Calculated properties

cubic V₂Si₂O₇ (#227) / time-dependent r2SCAN / energy of the dominant peak in the electron energy-loss spectrum from time-dependent DFT 29.6 eV